{"formula": "a-O-Zn-Sn (20 at.% Zn and 20 at.% Sn, balance O)", "case": "interstitial F, site-averaged, EF − E_VBM = 0, F₂ molecules as the reservoir", "xc": "HSE", "remark": "this method failed its lab check; a learned potential made the glass; the carrier often lies away from the defect", "ΔHf of the defect, charge state 0 [eV]": -0.93}
{"formula": "a-O-Ti (33.3 at.% Ti, balance O)", "case": "Nb on the Ti site, site-averaged, EF at the VBM, relative to bcc Nb and ω-Ti", "xc": "r²SCAN", "remark": "the same calculation in HSE06 failed its lab check; a learned potential made the glass", "ΔHf of the defect, charge state +1 [eV]": -1.21, "ΔHf of the defect, charge state 0 [eV]": 1.67, "ΔHf of the defect, charge state -1 [eV]": 4.57}
{"formula": "amorphous Ta2O5", "case": "S on O's site, mean over sites, Fermi level at the valence band's top, against orthorhombic S8 and O2 molecules", "xc": "r²SCAN", "remark": "the same calculation in HSE06 failed its lab check; a learned potential made the glass", "ΔHf of the defect, charge state +2 [eV]": 0.27, "ΔHf of the defect, charge state +1 [eV]": 2.14, "ΔHf of the defect, charge state 0 [eV]": 3.31, "ΔHf of the defect, charge state -1 [eV]": 6.97}
{"formula": "a-O-W (25 at.% W, balance O)", "case": "Cl on the O site, site-averaged, EF − E_VBM = 0, reservoirs: Cl₂ molecules and O₂ molecules", "xc": "HSE", "remark": "this method failed its lab check; a learned potential made the glass", "ΔHf of the defect, charge state +1 [eV]": -0.94, "ΔHf of the defect, charge state 0 [eV]": 2.34}